DFT results

Compound; Symmetry; Method; Result
ZnTl3Rb3F8; R-3m; DFT (r2SCAN); "zinc 3d occupation number per atom 10; band center ε_3d − E_VBM of occupied Zn states -3.11 eV; fluorine 2p occupation number per atom 5.7; band center ε_2p − E_VBM of occupied F states -2.13 eV"
MgCO3; P321; DFT (r2SCAN); "carbon 2p occupation number per atom 1.4; band center ε_2p − E_VBM of occupied C states -6.01 eV; oxygen 2p occupation number per atom 4.9; band center ε_2p − E_VBM of occupied O states -3.14 eV"
ordered Cs0.25K0.5Li0.25I; Cmcm; r2SCAN+rVV10; "cesium 5p occupation number per atom 6.0; band center ε_5p − E_VBM of occupied Cs states -7.18 eV; potassium 3p occupation number per atom 6.0; band center ε_3p − E_VBM of occupied K states -12.27 eV; iodine 5p occupation number per atom 5.7; band center ε_5p − E_VBM of occupied I states -0.75 eV"
WYO4Br; C2/m; DFT (r2SCAN); "bromine 4p occupation number per atom 5.5; band center ε_4p − E_VBM of occupied Br states -1.41 eV"
Al3Ir2NiTiHf2; Amm2; DFT (r2SCAN); "hafnium 5d occupation number per atom 3.1; DOS-weighted average of E − EF over occupied Hf 5d states -2.93 eV; titanium 3d occupation number per atom 2.8; DOS-weighted average of E − EF over occupied Ti 3d states -2.19 eV; nickel 3d occupation number per atom 8.9; DOS-weighted average of E − EF over occupied Ni 3d states -2.29 eV"
SnZnTi4N2; P-6m2; DFT (r2SCAN); "tin 5p occupation number per atom 2.9; DOS-weighted average of E − EF over occupied Sn 5p states -4.22 eV; nitrogen 2p occupation number per atom 4.1; DOS-weighted average of E − EF over occupied N 2p states -5.64 eV"
In2LaTlCl6; R3; r2SCAN+rVV10; "thallium 6s occupation number per atom 1.9; band center ε_6s − E_VBM of occupied Tl states -3.65 eV; thallium 6p occupation number per atom 0.8; lanthanum 5d occupation number per atom 1.5; lanthanum 4f occupation number per atom 0.2; band center ε_4f − E_VBM of occupied La states -2.17 eV"
C13H17NOS; P-1; r2SCAN+rVV10; "carbon 2p occupation number per atom 2.8; band center ε_2p − E_VBM of occupied C states -5.28 eV; hydrogen 1s occupation number per atom 0.7; band center ε_1s − E_VBM of occupied H states -5.67 eV; oxygen 2p occupation number per atom 4.3; band center ε_2p − E_VBM of occupied O states -4.11 eV"
SnCeTl2Te4; P2/m; r2SCAN+rVV10; "tin 5s occupation number per atom 1.8; DOS-weighted average of E − EF over occupied Sn 5s states -6.00 eV; tin 5p occupation number per atom 2.0; tellurium 5s occupation number per atom 1.7; DOS-weighted average of E − EF over occupied Te 5s states -10.62 eV; tellurium 5p occupation number per atom 4.3"
CuErBaSe3; Cmcm; r2SCAN+rVV10; "barium 5p occupation number per atom 6.0; band center ε_5p − E_VBM of occupied Ba states -13.12 eV; erbium 5d occupation number per atom 2.0; copper 3d occupation number per atom 9.8; band center ε_3d − E_VBM of occupied Cu states -1.91 eV; selenium 4p occupation number per atom 5.0"
Bi2SnCa4; C2/m; r2SCAN+rVV10; "tin 5s occupation number per atom 1.7; DOS-weighted average of E − EF over occupied Sn 5s states -7.20 eV; tin 5p occupation number per atom 4.0; DOS-weighted average of E − EF over occupied Sn 5p states -1.64 eV; bismuth 6s occupation number per atom 1.8; DOS-weighted average of E − EF over occupied Bi 6s states -10.91 eV"
MnMg4Te5; I-4; r2SCAN+rVV10; "manganese 3d occupation number per atom 5.3; band center ε_3d − E_VBM of occupied Mn states -2.62 eV; tellurium 5s occupation number per atom 1.9; band center ε_5s − E_VBM of occupied Te states -10.11 eV; tellurium 5p occupation number per atom 5.3; band center ε_5p − E_VBM of occupied Te states -1.64 eV"